DFT results

fluorite-type HgF2
functional: r²SCAN with spin-orbit coupling
bandgap computed using r2SCAN with SOC: 1.07 eV